AMSET without the carriers' screening of phonons (r2SCAN's bands fitted to HSE06's, with spin-orbit coupling) run on thorium(IV) phosphide (Th3P4) in No. 220 finished: AMSET thermopower at n = 10¹⁹ cm⁻³ and T = 600 K = -282 uV/K, electron conductivity σ_n at 600 K (10¹⁹ electrons/cm³, AMSET) = 163 S/cm, intrinsic electron–polar-phonon scattering rate at 600 K = 44.9 per ps, relative contribution of polar optical phonons to electron scattering in the pure crystal at 600 K = 97 %